DFT results

- ordered Mg0.125Cd0.875O in P3m1, trigonal: r2SCAN meta-GGA effective mass of electrons in the (001) plane 0.14 m0, electron effective mass me* along the c direction 0.16 m0
- C11H12O5S in P-1, triclinic: r²SCAN+rVV10 electron effective mass at 12° from [101] 1.3 m0, electron effective mass at 27° from [1−1−1] 5.3 m0, electron effective mass m* along a direction tilted 14° from the reciprocal axis b* 9.8 m0
- AgZnCoF6 in Cc, monoclinic: r²SCAN+U effective mass of electrons at an angle of 15° to the normal of the ab plane 25 m0, electron effective mass along [010] 33 m0
- SmScGe2O7 in C2, monoclinic: r2SCAN meta-GGA effective electron mass at 21° to the c direction 0.43 m0, electron effective mass perpendicular to that direction 0.53 m0
- CeMn(PO4)2 in P-3m1, trigonal: r²SCAN+U effective mass of electrons in the (001) plane 27 m0
- CaNbF6 in C2/m, monoclinic: r2SCAN meta-GGA effective mass of electrons at an angle of 8° to the normal of the ab plane 6.0 m0, electron effective mass along [010] 6.1 m0, effective electron mass at 8° to the a direction 6.1 m0
- C12H12ErNaO12 in C2221, orthorhombic: r²SCAN+rVV10 electron effective mass me* along the c direction 1.9 m0, electron effective mass me* along the a direction 3.1 m0
- LiMn2(PO4)2·2H2O in P1, triclinic: r²SCAN+U electron effective mass me* along the a direction 3.5 m0
- TlCoInCl6 in C2, monoclinic: r²SCAN+U+rVV10 electron effective mass along [010] 11 m0, electron eff. mass (17° off the (100) normal) 28 m0
- AgZnScF6 in P-31c, trigonal: r2SCAN meta-GGA effective mass of electrons in the (001) plane 0.58 m0, electron effective mass me* along the c direction 0.61 m0
- K3Pb2Cl8 in P-1: r²SCAN+rVV10 effective electron mass at 4° to the c direction 8.6 m0, electron effective mass at 3° from [1−10] 10 m0, electron effective mass at 3° from [11−1] 47 m0
- BiCrBr6 in C2, monoclinic: r²SCAN+U+rVV10 electron effective mass at 8° from [101] 1.1 m0, electron effective mass along [010] 3.5 m0, electron effective mass at 6° from [10−1] 7.4 m0
- Sr2TeCl2 in P-3m1, trigonal: r²SCAN+rVV10 effective mass of electrons in the (001) plane 0.52 m0, electron effective mass me* along the c direction 0.64 m0
- BiMnSe2Br in Pnma: r²SCAN+rVV10 electron effective mass along [010] 0.19 m0, electron effective mass me* along the a direction 0.71 m0, electron effective mass me* along the c direction 1.3 m0
- Rb2AgBrF3 in Amm2, orthorhombic: r2SCAN meta-GGA electron effective mass along [010] 8.2 m0, electron effective mass me* along the c direction 8.7 m0
- CsH2 in C2/m, monoclinic: r2SCAN meta-GGA electron effective mass at 11° from [101] 0.72 m0, effective electron mass at 23° to the c direction 0.78 m0, electron effective mass along [010] 3.3 m0
- RbYHgO3 in P21/m, monoclinic: r2SCAN meta-GGA effective electron mass at 6° to the a direction 0.66 m0, electron effective mass along [010] 0.95 m0, effective mass of electrons at an angle of 6° to the normal of the ab plane 2.5 m0
- ordered NaInTe0.5S1.5 in C2, monoclinic: r²SCAN+rVV10 effective electron mass at 14° to the c direction 0.30 m0, electron effective mass perpendicular to that direction 0.27 m0
- LiBC4O8 in Pnma, orthorhombic: r2SCAN meta-GGA electron effective mass me* along the a direction 4.4 m0, electron effective mass along [010] 5.1 m0, electron effective mass me* along the c direction 28 m0
- PaI4Cl in I4/m, tetragonal: r²SCAN+rVV10 electron effective mass me* along the c direction 3.5 m0
- MnGa2Se4 in I-42m, tetragonal: r2SCAN meta-GGA effective mass of electrons in the (001) plane 0.20 m0, electron effective mass me* along the c direction 0.26 m0
- GaOF in P21/c, monoclinic: r2SCAN meta-GGA electron effective mass at 2° from [101] 0.34 m0, electron effective mass perpendicular to that direction 0.37 m0
- Li6Pu2O7 in P-1: r2SCAN meta-GGA effective mass of electrons at an angle of 4° to the normal of the ab plane 45 m0
- Li4SiSe4 in Cmcm, orthorhombic: r2SCAN meta-GGA electron effective mass me* along the c direction 0.38 m0, electron effective mass me* along the a direction 0.50 m0, electron effective mass along [010] 3.5 m0
- BaNb3O7N in Cm: r2SCAN meta-GGA electron effective mass along [010] 0.47 m0, electron effective mass me* along the c direction 0.98 m0
- C7H10OS4Si in P-1: r²SCAN+rVV10 effective mass of electrons at an angle of 13° to the normal of the ab plane 1.8 m0, electron effective mass at 9° from [1−10] 3.4 m0, electron effective mass at 18° from [110] 6.8 m0
- TaVO5 in P4/n, tetragonal: r2SCAN meta-GGA effective mass of electrons in the (001) plane 0.72 m0, electron effective mass me* along the c direction 13 m0
- C17H12N2 in P-1: r²SCAN+rVV10 effective electron mass at 5° to the a direction 2.9 m0, conduction-band effective mass at 10° to the b direction 7.3 m0, effective mass of electrons at an angle of 4° to the normal of the ab plane 32 m0
- NaTl2Cr3F12 in C2/m, monoclinic: r²SCAN+U electron effective mass along [010] 2.1 m0, electron effective mass me* along the a direction 42 m0
- NaTl4Br5 in Immm, orthorhombic: r²SCAN+rVV10 electron effective mass me* along the a direction 0.35 m0, electron effective mass along [010] 0.46 m0, electron effective mass me* along the c direction 0.61 m0
- SrYMnSe4 in P21/m, monoclinic: r²SCAN+rVV10 electron effective mass along [010] 0.10 m0, effective electron mass at 13° to the c direction 9.1 m0, electron eff. mass (13° off the (100) normal) 21 m0
- BaGeMoO6 in P312, trigonal: r2SCAN meta-GGA effective mass of electrons in the (001) plane 0.71 m0, electron effective mass me* along the c direction 3.9 m0